PET-OMAD-S (machine-learned potential) gives ordered Mg₀.₇₅Cd₀.₂₅Te (Cm) a shear modulus (VRH average) of 11.66 GPa, a Young's modulus E in the Hill approximation of 31.64 GPa, a maximum phonon frequency at Γ (simulation cell) of 271.9 cm⁻¹, a mixing energy relative to CdTe and MgTe in the P63mc structure of 2.936 meV per atom, a ν (Hill average) of 0.356 and a longitudinal sound velocity vl (polycrystalline) of 3.484 km s⁻¹.

PBEsol predicts that Li₂PdO₂ (Immm) (under uniaxial strain of -2.25% in the [010] direction) has a shear modulus (VRH average) of 47.05 GPa, a Young's modulus E in the Hill approximation of 123.0 GPa, an energy relative to the unstrained structure of 2.194 meV per atom, a uniaxial stress σ (positive in tension) of -3.026 GPa and a ν (Hill average) of 0.307.

PET-OMAD-S (machine-learned potential) predicts that KLiTe (P4/nmm) has a shear modulus (VRH average) of 12.13 GPa, a Young's modulus E in the Hill approximation of 30.15 GPa, an elastic stiffness constant C11 of 38.80 GPa, an elastic stiffness constant C12 of 7.95 GPa, an elastic stiffness constant C13 of 13.34 GPa and an elastic stiffness constant C33 of 29.29 GPa.

PBEsol predicts that CaCd2Sb2 (P-3m1) has a shear modulus (VRH average) of 19.18 GPa, a Young's modulus E in the Hill approximation of 50.39 GPa, an elastic stiffness constant C11 of 83.11 GPa, an elastic stiffness constant C12 of 34.71 GPa, an elastic stiffness constant C13 of 25.93 GPa and an elastic stiffness constant C33 of 69.86 GPa.

PET-OMAD-S (machine-learned potential) gives AlB2-type LuB2 (P6/mmm) a shear modulus (VRH average) of 135.2 GPa, a Young's modulus E in the Hill approximation of 323.6 GPa, an elastic stiffness constant C11 of 406.8 GPa, an elastic stiffness constant C12 of 51.60 GPa, an elastic stiffness constant C13 of 122.9 GPa and an elastic stiffness constant C33 of 224.5 GPa.

CHGNet 0.3.0 (machine-learned potential) predicts that Hf4C3N (Pm-3m) has a shear modulus (VRH average) of 88.97 GPa, a Young's modulus E in the Hill approximation of 240.8 GPa, a mixing energy relative to HfC and HfN in the Fm-3m structure of -55.20 meV per atom, a ν (Hill average) of 0.353, a longitudinal sound velocity vl (polycrystalline) of 5.517 km s⁻¹ and a polycrystalline transverse sound velocity of 2.629 km s⁻¹.

PBEsol predicts that alpha-V2O5 (Pmmn) has a shear modulus (VRH average) of 30.57 GPa, a Young's modulus E in the Hill approximation of 77.85 GPa, a ν (Hill average) of 0.273, a longitudinal sound velocity vl (polycrystalline) of 5.373 km s⁻¹ and a polycrystalline transverse sound velocity of 3.001 km s⁻¹.

PET-OMAD-S (machine-learned potential) gives Be (P6₃/mmc) (at p = 1.5 GPa) a shear modulus (VRH average) of 138.2 GPa, a Young's modulus E in the Hill approximation of 304.2 GPa, an elastic stiffness constant C11 of 293.9 GPa, an elastic stiffness constant C12 of 46.27 GPa, an elastic stiffness constant C13 of 34.61 GPa and an elastic stiffness constant C33 of 322.7 GPa. Experiment gives Be (P63/mmc) at ambient pressure a shear modulus of 150 GPa (polycrystal) and a C12 of 26.7 GPa (single crystal, 298 K, adiabatic). Experiment gives Be (hcp, P63/mmc) at ambient pressure a Young's modulus of 303 GPa, a C11 of 292.3 GPa (single crystal), a C13 of 14 GPa (single crystal) and a C33 of 336.4 GPa (single crystal).